monoclinic Rb₂Cu₂CrTe₄ (space group C2/m)
functional: r2SCAN+rVV10
ωp: 2.10 eV
vF,rms: 4.15 ×10⁵ m/s
resistivity–mean free path product (ρλ): 47.7 ×10⁻¹⁶ Ω m²
smallest principal plasma frequency: 0.17 eV
highest plasma frequency ωp in any direction: 2.85 eV
resistivity × MFP along the best axis: 28.1 ×10⁻¹⁶ Ω m²

Zn2SnSe4 (space group I-42m)
functional: r2SCAN and r2SCAN+rVV10
highest LO frequency of the IR-active modes: 250 cm-1

tetragonal Cu₂BeSnS₄ (space group I4̄2m)
functional: hybrid DFT (HSE06)
calculated minimum vertical gap between the valence and conduction bands: 1.16 eV

orthorhombic Mo₂RhIr (space group Pmmm)
functional: hybrid DFT (HSE06)
density of electronic states g(E) within roughly 0.2 eV on either side of the Fermi level: 0.330 states/eV per atom
mean Fermi speed: 9.292 10⁵ m/s

monoclinic CuZnGaSe₃ (space group Cm), p-type conduction
functional: r2SCAN with spin–orbit coupling
remark: The undoped crystal's own electrons and holes change the coefficient by 10 μV/K or more up to 10¹⁸ per cm³ at 600 K and up to 10¹⁹ at 900 K, and the second set's often at heavier doping and lower temperature too. Those values, of which some even have their sign reversed, hang on the gap, and on giving electrons and holes the same relaxation time. r2SCAN usually makes a gap too narrow. HSE06 gives these bands a gap of 1.17 eV
S at carrier concentration 1e+18 cm⁻³ and T = 900 K: -123 μV/K
S at carrier concentration 1e+19 cm⁻³ and T = 900 K: 252 μV/K
S at carrier concentration 1e+20 cm⁻³ and T = 900 K: 271 μV/K
S at carrier concentration 1e+21 cm⁻³ and T = 900 K: 99 μV/K

CrZr3Te8 (space group R-3m)
functional: r2SCAN+rVV10
DOS at EF: 0.26 per eV per atom

monoclinic Cr₂As₃ (space group C2/m)
functional: DFT (r2SCAN)
total magnetic moment per atom: 0.0 μB/atom

orthorhombic ordered Cs₀.₅Rb₂.₅O (space group Amm2)
functional: r2SCAN+rVV10
average atomic basin volume of cesium from Bader analysis: 65.5 Å^3
average atomic basin volume of rubidium from Bader analysis: 63.6 Å^3
average atomic basin volume of oxygen from Bader analysis: 21.5 Å^3